Simulation summary

- orthorhombic CsNdCuTe3 (cesium neodymium copper telluride) (Cmcm): r2SCAN width of the hyperbolic range of photon energy 0.60 eV
- orthorhombic Ca3Ni4As4 (calcium nickel arsenide) (Immm): r2SCAN width of the hyperbolic range of photon energy 0.00 eV, chroma C* 5, lightness L* 72, redness a* 3, yellowness b* 4, least plasma energy over polarisations 3.17 eV
- Hf8C3N2 (C2/m): r2SCAN width of the hyperbolic range of photon energy 0.00 eV, chroma C* 5, lightness L* 75.4, redness a* -1, yellowness b* 5, least plasma energy over polarisations 2.62 eV